Calculated properties

We ran HSE06 on SrPdTl (P-62m) and found that its C<sub>44</sub> is 30.58 GPa, its Poisson's ratio from the Hill-averaged bulk and shear moduli is 0.312, its polycrystalline longitudinal elastic wave velocity v<sub>l</sub> is 3.021 km/s, its aggregate shear-wave velocity V<sub>S</sub> is 1.579 km/s and its elastic-constant Debye temperature T<sub>D</sub> is 178.0 K.